Computed values

tetragonal TaW<sub>7</sub> (P4/mmm, no. 123) was studied in DFT (r2SCAN), where its median phonon energy weighted by contribution to the resistivity at 77 K equals 20 meV.